Calculations on MgCu4Sn (F-43m) with DFT (r2SCAN) yield an imaginary part of the dielectric constant due to interband transitions at 3 eV of 12 and an imaginary part of the dielectric constant due to interband transitions at 5 eV of 6.7.
Calculations on neutral hafnium on the zirconium site (site 4 of 5) in HfZr₅NbN₇ (R3m) (periodic cell with 42 atoms) with DFT (LDA) yield an electronic DOS in a window of about ±0.4 eV centered on the Fermi energy of 0.333 states/eV per atom.
With hybrid DFT (HSE06), we obtain for InSbO₄ (indium antimonate) (I4₁/amd) a heat of formation of -1.26 eV per atom.
With DFT (r2SCAN), we obtain for BaTh(PO4)2 (C2) a distance to the convex hull of 23 meV per atom, an atomisation energy per atom of 6.32 eV per atom, a crystal density of 5.30 g/cm³ and a ΔEf with SOC of -3.197 eV per atom.
Calculations on ZnTiNb2O8 (C2/c) (temperature: 300, grain: 20) with hybrid DFT (HSE06) yield a κph at 300 K along the most thermally conductive direction, from the BTE at the HSE06 level of 4.63 W/(m·K), an average isotopically pure lattice thermal conductivity at 300 K (BTE, HSE06) of 3.76 W/(m·K), a four-phonon scattering fraction for heat-carrying phonons at 300 K (BTE, HSE06) of 10.3 %, a Λ at κ_cum/κL = 0.5 (HSE06 phonon BTE, 300 K) of 23.0 nm, a lattice contribution to the a-axis thermal conductivity at 300 K (HSE06 + BTE) of 3.99 W/(m·K) and a κ_lat along the b axis at 300 K from the phonon Boltzmann equation in HSE06 of 2.62 W/(m·K).
With HSE06 + spin-orbit coupling, we obtain for conduction electrons in LaY₃Sc₄O₁₂ (Pm) a max. power factor/τ (T = 300 K) of 9.3 ×10¹⁰ W/(m K² s), a max. power factor/τ (T = 600 K) of 19 ×10¹⁰ W/(m K² s) and a max. power factor/τ (T = 900 K) of 24 ×10¹⁰ W/(m K² s).
Calculations on Cu₄ZnAl₃ (Pmma) with DFT (r2SCAN) yield an imaginary part of the dielectric constant due to interband transitions at 0.5 eV of 57, an imaginary part of the dielectric constant due to interband transitions at 0.75 eV of 28, an imaginary part of the dielectric constant due to interband transitions at 1 eV of 16, an imaginary part of the dielectric constant due to interband transitions at 1.25 eV of 21, an imaginary part of the dielectric constant due to interband transitions at 1.5 eV of 35 and an imaginary part of the dielectric constant due to interband transitions at 2 eV of 39.
With CHGNet 0.3.0 (machine-learned potential), we obtain for NbVB8 (C2/m) (at 3 GPa) a lowest ω_opt(Γ) (< 0 if imaginary) of 126.2 cm⁻¹.
Calculations on Ba₂Se (P3̄m1) with hybrid DFT (HSE06) yield a theoretical VBM–CBM gap of 0.00 eV.
Calculations on SrBi₂ZrO₆ (R3) with DFT (r2SCAN) yield a m* of holes parallel to the (001) plane of 6.1 m_e and a hole effective mass along the c axis of 17 m_e.
Calculations on Ca₂Sc₄Bi₃O₂ (I4/mmm) with DFT (r2SCAN) yield a d ln M/d ln V of 2.42 and a K of 67.9 GPa.
Calculations on a (100) slab of CsSrAsTe₃ (P2₁/c) with the study of adsorption in HSE06 (starting from r2SCAN+rVV10's structures) (remark: at this coverage) yield a ΔE_H* (HSE06) of 0.92 eV.
Calculations on CuInSe2 (P3m1) with r2SCAN+rVV10 (remark: the crystal is unstable) yield a negative of the reaction energy for O₂ uptake of 4.58 eV per molecule.
Calculations on Sr₂DyCu₂GaO₇ (Ima2) with DFT (r2SCAN) yield a C11 of 185 GPa, a C12 of 74.5 GPa, a C13 of 68.9 GPa, a C22 of 240 GPa, a C23 of 88.5 GPa and a C33 of 267 GPa.
Calculations on Rb₂CeSc₂S₆ (C2/m) (at T = 600 K) with r2SCAN+rVV10 yield a cubic anharmonic force as a percentage of the harmonic force at classical thermal displacements of 27, a percent 4-phonon contribution to τ⁻¹ of heat-carrying phonons of 13 and an off-diagonal contribution to lattice thermal conductivity in percent of 19.
Calculations on NbMo₂O₆ (P4₂nm) with r2SCAN+U yield a distance to the convex hull of 10 meV per atom and a crystal density of 5.94 g/cm³.
With r2SCAN + spin-orbit coupling, we obtain for YP7 (P21/c) (remark: The undoped crystal's own electrons and holes change the coefficient by 10 μV/K or more up to 10¹⁸ per cm³ at 600 K and up to 10¹⁹ at 900 K, and the second set's often at heavier doping and lower temperature too. Those values, of which some even have their sign reversed, hang on the gap, and on giving electrons and holes the same relaxation time. r2SCAN usually makes a gap too narrow. HSE06 gives these bands a gap of 1.14 eV) a thermopower S (undoped, best-conducting direction, 600 K) of -339 μV K⁻¹, a thermopower S (undoped, best-conducting direction, 900 K) of -297 μV K⁻¹, a Seebeck coeff. (intrinsic, 2nd most conductive direction, 600 K) of 434 μV K⁻¹, a Seebeck coeff. (intrinsic, 2nd most conductive direction, 900 K) of 248 μV K⁻¹, an undoped Seebeck coefficient along the third-best conducting direction at 600 K of 10 μV K⁻¹ and an undoped Seebeck coefficient along the third-best conducting direction at 900 K of -7 μV K⁻¹.
With hybrid DFT (HSE06), we obtain for BiRuO3F2 (C2/c) a theoretical direct gap Eg^dir of 1.40 eV.
With r2SCAN shifted to the HSE06 gap, we obtain for Na3TcO4 (P2/c) a theoretical absorption edge offset above Eg of 0.19 eV, a direct absorption onset at α = 10 μm⁻¹ of 1.75 eV, a direct absorption coefficient at 589 nm of 17 per μm and an ideal solar conversion efficiency of a 0.5 micron thick PV cell without phonon-assisted absorption of 22.6 %.
With r2SCAN+U, we obtain for La₂NiTiO₆ (R3̄) a mn* parallel to the (001) plane of 7.5 m_e and a me*[001] of 7.3 m_e.
Calculations on MnAlSi (Pnma) with hybrid DFT (HSE06) yield a theoretical largest energy gap near the Fermi level of 1.924 eV and a theoretical occupied-unoccupied gap of 1.924 eV.
Calculations on BaAuIn2Sn (I4mm) with DFT (r2SCAN) yield an average Bader charge of Ba of 1.29 e, an average Bader charge of Au of -1.12 e, an average Bader charge of In of 0.18 e and an average Bader charge of Sn of -0.53 e.
Calculations on a (001) slab of WPt₂ (Cmcm) (11.3 Å thin film) with r2SCAN+SOC yield a surface energy σ of 2.12 J m-2.
With r2SCAN with HSE06 band edges, we obtain for P on S's site in Sc2S3 (C2/m) (site 8j at 0.25 0.34 0.76) an unpaired-spin count for q = +3 of 0.00, an unpaired-spin count for q = +1 of 0.00, an unpaired-spin count for q = 0 of 1 and an unpaired-spin count for q = -1 of 0.00.
Calculations on BaFeTeO₆ (P312) with r2SCAN+U and HSE06 (remark: signs depend on the cell's orientation) yield a d14 coefficient of -13.8 pC/N and a d22 coefficient of -8.4 pC/N.
Calculations on the (001) surface of VPt4Pd2 (C2/m) (12.2 Å film) with rMS-RPBEl yield a vacuum work function of 5.05 eV.
Calculations on BaIr₂GaGe (I4mm) with DFT (r2SCAN) yield an average Bader volume of Ba of 24.8 Å³, an average Bader volume of Ir of 22.4 Å³, an average Bader volume of Ga of 16.6 Å³ and an average Bader volume of Ge of 18.1 Å³.
Calculations on YCoFeO₅ (P2₁/c) with r2SCAN+U yield a C44 of 79.7 GPa, a C55 of 79.4 GPa, a C66 of 85.7 GPa, a C15 of 1.3 GPa, a C25 of -0.7 GPa and a C35 of 4.4 GPa.
With DFT (r2SCAN), we obtain for CaLaAgCu (F4̄3m) an elastic stiffness coefficient c44 of 22.90 GPa, a Poisson's ratio (Voigt–Reuss–Hill average) of 0.318, a vL (polycrystal) of 3.712 km s⁻¹, a transverse sound velocity vt of the polycrystalline aggregate of 1.918 km s⁻¹ and a ΘD (elastic) of 219.1 K.
With SevenNet-0 (machine-learned potential), we obtain for ZnTa2Se6 (P42/mnm) a lowest ω_opt(Γ) (< 0 if imaginary) of -40.08 cm⁻¹.
Calculations on PbBiO2I (I4mm) with hybrid DFT (HSE06) yield a theoretical direct gap Eg^dir of 3.06 eV.
With DFT (r2SCAN), we obtain for ScSi₂ (scandium disilicide) (C2/m) a lightness in the CIE L*a*b* color space of 77, a colour parameter a* of -1, a CIELAB b* of 2 and a colour coordinate C* (CIELAB) of 2.